Computed values

Task: estimate the r2SCAN+rVV10 result for RaCuN (Cmcm).
Answer: total spin moment 0.00 μB per formula unit

Task: estimate the r2SCAN+U result for WO3 (P21/c).
Answer: total spin moment 0.00 μB per formula unit

Q: What does r²SCAN give for PuCo3 (R-3m) (remark: another spin order may be lower)?
A: The total spin moment is 7.51 μB per formula unit.

Q: What does vdW-DF-cx give for L10 MnGa?
A: The total spin moment is 2.45 μB per formula unit.

Task: estimate the PBE result for K3AlSb2 (Ibam).
Answer: total spin moment 0.00 μB per formula unit

Q: What does PBEsol give for Cs2TlMnF6 (Fm-3m)?
A: The total spin moment is 4.0 μB per formula unit.

Q: What does r²SCAN give for BaTaO2F3 (P4/nmm)?
A: The total spin moment is 0.00 μB per formula unit.

Task: estimate the r²SCAN result for CoMn3N4 (Cmmm).
Answer: total spin moment 0.00 μB per formula unit

Q: What does rev-vdW-DF2 give for LiErS2 (P63/mmc) (remark: 4f moments left out)?
A: The total spin moment is 0.00 μB per formula unit.

Task: estimate the r2SCAN+rVV10 result for InCrO4Cl (C2/m).
Answer: total spin moment 0.00 μB per formula unit

Q: What does PBE give for MgRh2Cu (Fm-3m)?
A: The total spin moment is 0.00 μB per formula unit.

Task: estimate the r²SCAN result for LaMnNiGe2 (I-4m2).
Answer: total spin moment 4.14 μB per formula unit

Task: estimate the HSE06 result for Ruddlesden-Popper Sr2TiO4 (I4/mmm).
Answer: total spin moment 0.00 μB per formula unit

Q: What does r2SCAN+U give for Ca6Ni5O15 (P21)?
A: The total spin moment is 0.00 μB per formula unit.

Task: estimate the PBEsol result for Ge2AsSe (R-3m).
Answer: total spin moment 0.00 μB per formula unit

Task: estimate the r2SCAN+rVV10 result for BaGdTh2As4 (R-3m) (remark: the magnetic order is undecided).
Answer: total spin moment 0.00 μB per formula unit

Task: estimate the PBE result for Co2SiO4 (I-42m) (remark: another spin order may be lower).
Answer: total spin moment 6.00 μB per formula unit

Task: estimate the r²SCAN result for Pt2AgH2 (I4/mmm).
Answer: total spin moment 0.00 μB per formula unit

Q: What does r²SCAN give for CaTeO4 (Pbcn)?
A: The total spin moment is 0.00 μB per formula unit.

Q: What does r²SCAN give for La5PTe4 (I4/mmm)?
A: The total spin moment is 0.00 μB per formula unit.

Q: What does PW91 give for PVSe4 (P-6m2) (remark: another spin order may be lower)?
A: The total spin moment is 0.91 μB per formula unit.

Q: What does r²SCAN give for Ti8ZnBi2 (C2/m)?
A: The total spin moment is 0.00 μB per formula unit.

Task: estimate the r²SCAN result for GaRhCl6 (C2/c).
Answer: total spin moment 0.00 μB per formula unit

Q: What does r²SCAN give for SrSc3O5 (Cmcm)?
A: The total spin moment is 0.00 μB per formula unit.